Calculations on Cu1 Sb1 Se1 (space group Pnma, #62) with optB86b-vdW yield a unit cell volume of 299.6 Å³ and a number of atoms in the cell of 12.